r2SCAN run on sodium rhenium nitride (NaReN2) [No. 187] finished: magnetic moment = 0.00 μB per formula unit
r2SCAN run on YRuO4 [P2/c] finished: magnetic moment = 0.00 μB per formula unit
r2SCAN+rVV10 run on GeSSe [No. 12] finished: magnetic moment = 0.00 μB per formula unit
r2SCAN run on BiClF7K [No. 12] finished: magnetic moment = 0.00 μB per formula unit